Calculated properties

| Compound | Symmetry | Theory | Remark | Result |
|---|---|---|---|---|
| Sc2AlN3 | Immm | SevenNet-0 (machine-learned potential) | - | unit-cell volume (Z = 2) 127.0 Å³ |
| LiCO2 | P21/c | PBEsol | - | unit-cell volume 149.2 Å³; number of atoms in the cell 16 |
| Pt2GeSi | P2_1/m | PBEsol | - | unit-cell volume 124.7 Å³; number of formula units Z 2 |
| Si7Ge | P-43m | r²SCAN | - | unit-cell volume 163.2 Å³; number of atoms in the cell 8 |
| Ta2SbO7F | Cmmm | SCAN+rVV10 | - | unit-cell volume 261.4 Å³; number of atoms in the cell 22 |
| cadmium metastannate | C2/m | MACE-MPA-0 (machine-learned potential) | - | unit-cell volume 281.7 Å³; number of atoms in the cell 20; volume per atom 14.08 Å³ |
| Mg8Pt4Pd2LiZn | P2/m | PBEsol | - | unit-cell volume (Z = 1) 251.6 Å³ |
| CuNi7 | Fm-3m | r²SCAN | - | unit-cell volume 339.7 Å³; number of atoms in the cell 32; volume per atom 10.62 Å³ |
| K2HgO2 | I4/mmm | MACE-MPA-0 (machine-learned potential) | - | unit-cell volume (Z = 2) 227.4 Å³ |
| Mg3Pt3Al2 | Immm | PET-OMat-S (machine-learned potential) | - | unit-cell volume 257.5 Å³; number of formula units Z 2; volume per atom 16.09 Å³ |
| In3GaS4 | Pm | r²SCAN+rVV10 | - | unit-cell volume 183.0 Å³; number of formula units Z 1 |
| OsC4O4Cl2 | P42/mnm | r²SCAN+rVV10 | - | unit-cell volume 376.4 Å³; number of formula units Z 2 |
| PbSi6C | P1 | vdW-DF-cx | - | unit-cell volume (8 atoms) 153.0 Å³; volume per atom 19.12 Å³ |
| Si8CGe7 | Amm2 | PET-MAD-S 1.6 (machine-learned potential) | - | unit-cell volume 628.5 Å³; number of atoms in the cell 32; volume per atom 19.64 Å³ |
| Y8FeSb3Te4 | R-3m | MACE-MPA-0 (machine-learned potential) | - | unit-cell volume (hexagonal axes) 1414 Å³; number of formula units Z 3 |
| MoIr4Al5 | P4/mmm | HSE06 | - | unit-cell volume 136.1 Å³; number of formula units Z 1 |
| CoAg3C6N6 | P-31m | LDA | doubtful: it relaxed to a cell whose proportions differ from the given one's by over 8% | unit-cell volume (Z = 1) 250.2 Å³; volume per atom 15.64 Å³ |
| CsBeSbSe3 | P2_1/c | r²SCAN+rVV10 | - | unit-cell volume (Z = 4) 739.7 Å³ |
| Sr2Zn2In2CdGa3 | C2 | OFR2 | - | unit-cell volume (Z = 2) 448.3 Å³ |
| carbon | Ia-3 | r²SCAN | - | unit-cell volume 89.41 Å³; number of atoms in the cell 16 |
| Zr2InC | R3m | r²SCAN+SOC | - | unit-cell volume (hexagonal axes, 12 atoms) 220.8 Å³ |
| NiV2Se4 | C2/m | r²SCAN | - | unit-cell volume 240.6 Å³; number of formula units Z 2; volume per atom 17.19 Å³ |
| MgGe | P4/mmm | r²SCAN | - | unit-cell volume (2 atoms) 37.50 Å³; volume per atom 18.75 Å³ |
| Sr2GeSi2O8 | P4bm | PBE | - | unit-cell volume 357.4 Å³; number of atoms in the cell 26; volume per atom 13.75 Å³ |